First-principles data

At the r2SCAN meta-GGA level, LaFe2Co2B in Cmm2 shows a magnetic moment of 0.00 μB/atom.
According to r2SCAN meta-GGA, YGdO₂Cl₂ in P4mm has a magnetic moment of 0.00 μB/atom.
At the r2SCAN meta-GGA level, PuCr₂Tl₃S₆ in C2/m shows a magnetic moment of 0.92 μB/atom.
According to r2SCAN meta-GGA, FeNb₂ in I4/mmm has a magnetic moment of 0.28 μB/atom.
According to r2SCAN+rVV10, Zr₂HTe in P4/nmm has a magnetic moment of 0.00 μB/atom.
According to r2SCAN+rVV10, Pd₂AsSe in P6̄m2 has a magnetic moment of 0.00 μB/atom.
According to r2SCAN meta-GGA, AlRh₂Fe in P4/mmm (up-up-down magnetic order) has a magnetic moment of 0.41 μB/atom.
According to r2SCAN meta-GGA, Fe₆Mn₂GeAs₇ in Pm has a magnetic moment of 0.18 μB/atom.
According to r2SCAN+rVV10, V₂SiS₄ in Fd3̄m has a magnetic moment of 0.00 μB/atom.
At the DFT (PBEsol) level, TaMnIr2 in Pmmm (+1.5% biaxial strain in the (001) plane) (remark: not the ground state) shows a magnetic moment of 0.00 μB/atom.
According to DFT (PBEsol), the (1 0 0) surface of Ni₂PtCo in I4̄m2 (film thickness 3.6 Å) has a magnetic moment of 0.98 μB/atom.
According to r2SCAN+rVV10, VCoS₃ in P2₁/m has a magnetic moment of 0.00 μB/atom.
At the r2SCAN+U+rVV10 level, Co₂AgCs₃Cl₈ in P3̄m1 shows a magnetic moment of 0.00 μB/atom.
According to HSE06 hybrid DFT, a sheet of AlCrSe₃ in P2₁/m (2-layer) has a magnetic moment of 0.60 μB/atom.
According to r2SCAN+rVV10, RbAmTe2 in P63/mmc has a magnetic moment of 0.00 μB/atom.
At the r2SCAN meta-GGA level, FeCr₂B₂ in Cmmm shows a magnetic moment of 0.00 μB/atom.
According to r2SCAN meta-GGA, In₂Au₇MnSb₂ in I4/mmm has a magnetic moment of 0.00 μB/atom.
According to r2SCAN meta-GGA, CaZn(CO3)2 in P-4n2 has a magnetic moment of 0.00 μB/atom.
At the r2SCAN meta-GGA level, RhCo₈Se₈ in Fm3̄m shows a magnetic moment of 0.00 μB/atom.
According to r2SCAN+U, Li3CuFe2O6 in C2/m has a magnetic moment of 0.00 μB/atom.
At the r2SCAN meta-GGA level, NaTl-type InNa shows a magnetic moment of 0.00 μB/atom.
At the r2SCAN+U level, MnRbO₂ in I4̄2d shows a magnetic moment of 1.00 μB/atom.
According to r2SCAN+U, NbPuO₆ in R3̄ has a magnetic moment of 0.00 μB/atom.
According to r2SCAN meta-GGA, CaYSi2 in Amm2 has a magnetic moment of 0.00 μB/atom.